| Formula | Case | Method | Remark | Result |
|---|---|---|---|---|
| Bi in place of As at the interface of Al0.25Ga0.75As on GaAs(001) | 1.56×10¹⁴ per cm² | HSE06 | - | energy for As-site substitution in the GaAs interior with respect to the main interfacial site 0.00 eV; energy to move the impurity from the main interface site to the As site in the fourth atomic layer of GaAs 0.00 eV; relative energy (As site in the 2nd atomic layer of GaAs vs. main interface site) 0.00 eV; energy for As-site substitution in the Al0.25Ga0.75As interior with respect to the main interfacial site 0.08 eV |
| Zn substituting for Ge at the interface between GaAs and the Ge(001) substrate | 1.55×10¹⁴ atoms/cm² | r²SCAN | - | site energy w.r.t. the main interface site (substitutional, bulk-like Ge) 0.57 eV; energy at the substitutional site in the seventh Ge atomic layer relative to the main interface site 0.59 eV; energy change on moving the impurity from the main interface site to a substitutional site in the third atomic layer of Ge 0.75 eV; ΔE (substituting for Ge in Ge atomic layer 2, relative to the main interface site) 0.62 eV; energy with respect to the main interfacial site when replacing Ge in the first atomic layer of germanium 0.00 eV |
| Sn-doped NiSi(212)/Si(001) interface (Sn on Si site) | 1.69×10¹⁴ atoms/cm² | HSE06 | the contact is strongly strained; an idealized interface; the same calculation in r2SCAN failed its lab check | site energy w.r.t. the main interface site (substitutional, bulk-like Si) 0.53 eV; energy change on moving the impurity from the main interface site to a substitutional site in the third atomic layer of Si 0.20 eV; ΔE (substituting for Si in Si atomic layer 2, relative to the main interface site) 0.03 eV; energy with respect to the main interfacial site when replacing Si in the first atomic layer of silicon 0.00 eV; energy for Si-site substitution in the NiSi interior with respect to the main interfacial site 0.87 eV |
| N-doped MoSi2(110)/Si(111) interface (N on Si site) | 1.95×10¹⁴ atoms/cm² | HSE06 | another sort of site lies lower; the contact is strongly strained; an idealized interface; the same calculation in r2SCAN failed its lab check | energy on the Si site in the first atomic layer of MoSi2 relative to the main interface site 0.00 eV; interfacial interstitial energy relative to the main interface site -0.71 eV; energy for Si-site substitution in the MoSi2 interior with respect to the main interfacial site 3.71 eV |